First-principles data

With DFT (r2SCAN), we obtain for Y3CoB7 (Cmcm) (remark: metallic, and in good metals electrons carry most of the heat) a bulk over shear modulus of 1.13, a longitudinal sound speed of 8.06 km/s, a transverse sound speed of 5.13 km/s, a mean sound speed of 5.64 km/s, a Debye temperature of 746 K and a minimum lattice thermal conductivity of 2.0 W/(m K).
With DFT (r2SCAN), we obtain for HfTaFeCo (F-43m, no. 216) (remark: metallic, and in good metals electrons carry most of the heat) a bulk over shear modulus of 2.32, a longitudinal sound speed of 4.67 km/s, a transverse sound speed of 2.44 km/s, a mean sound speed of 2.73 km/s, a Debye temperature of 330 K and a minimum lattice thermal conductivity of 0.87 W/(m K).
With DFT (r2SCAN), we obtain for YScRhZn (F-43m, no. 216) (remark: metallic, and in good metals electrons carry most of the heat) a bulk over shear modulus of 3.63, a longitudinal sound speed of 4.56 km/s, a transverse sound speed of 2.05 km/s, a mean sound speed of 2.31 km/s, a Debye temperature of 256 K and a minimum lattice thermal conductivity of 0.67 W/(m K).
Calculations on NiAs-type MnAs with DFT (r2SCAN) (remark: metallic, and in good metals electrons carry most of the heat) yield a bulk over shear modulus of 1.57, a longitudinal sound speed of 4.56 km/s, a transverse sound speed of 2.68 km/s, a mean sound speed of 2.97 km/s, a Debye temperature of 341 K and a minimum lattice thermal conductivity of 0.82 W/(m K).
With DFT (r2SCAN), we obtain for AgCu2SiF8 (P-1, no. 2) a bulk over shear modulus of 2.60, a longitudinal sound speed of 3.84 km/s, a transverse sound speed of 1.94 km/s, a mean sound speed of 2.17 km/s, a Debye temperature of 280 K and a minimum lattice thermal conductivity of 0.81 W/(m K).
Calculations on Y4AuTeS2 (P2/m, no. 10) with DFT (r2SCAN) (remark: metallic, and in good metals electrons carry most of the heat) yield a bulk over shear modulus of 2.06, a longitudinal sound speed of 4.49 km/s, a transverse sound speed of 2.44 km/s, a mean sound speed of 2.72 km/s, a Debye temperature of 280 K and a minimum lattice thermal conductivity of 0.62 W/(m K).
Calculations on Sc4Mg (I4/mmm, no. 139) with DFT (r2SCAN) (remark: metallic, and in good metals electrons carry most of the heat) yield a bulk over shear modulus of 1.66, a longitudinal sound speed of 5.90 km/s, a transverse sound speed of 3.41 km/s, a mean sound speed of 3.78 km/s, a Debye temperature of 387 K and a minimum lattice thermal conductivity of 0.83 W/(m K).
Calculations on Pd3ScO6 (Cmmm, no. 65) with DFT (r2SCAN) (remark: metallic, and in good metals electrons carry most of the heat) yield a bulk over shear modulus of 3.25, a longitudinal sound speed of 6.58 km/s, a transverse sound speed of 3.07 km/s, a mean sound speed of 3.46 km/s, a Debye temperature of 457 K and a minimum lattice thermal conductivity of 1.4 W/(m K).
Calculations on Pr2BiN (P4/nmm, no. 129) with r2SCAN+rVV10 (remark: metallic, and in good metals electrons carry most of the heat) yield a bulk over shear modulus of 2.77, a longitudinal sound speed of 3.55 km/s, a transverse sound speed of 1.75 km/s, a mean sound speed of 1.97 km/s, a Debye temperature of 196 K and a minimum lattice thermal conductivity of 0.44 W/(m K).
Calculations on CuMn2(PO4)3 (P-1, no. 2) with r2SCAN+U yield a bulk over shear modulus of 1.75, a longitudinal sound speed of 6.31 km/s, a transverse sound speed of 3.59 km/s, a mean sound speed of 4.00 km/s, a Debye temperature of 526 K and a minimum lattice thermal conductivity of 1.5 W/(m K).
With DFT (r2SCAN), we obtain for SrHg2 (Imma, no. 74) (remark: metallic, and in good metals electrons carry most of the heat) a bulk over shear modulus of 2.32, a longitudinal sound speed of 2.29 km/s, a transverse sound speed of 1.20 km/s, a mean sound speed of 1.34 km/s, a Debye temperature of 130 K and a minimum lattice thermal conductivity of 0.28 W/(m K).
Calculations on Sr2Pt3AuGa4 (P-4m2, no. 115) with DFT (r2SCAN) (remark: metallic, and in good metals electrons carry most of the heat) yield a bulk over shear modulus of 4.72, a longitudinal sound speed of 3.55 km/s, a transverse sound speed of 1.44 km/s, a mean sound speed of 1.63 km/s, a Debye temperature of 179 K and a minimum lattice thermal conductivity of 0.48 W/(m K).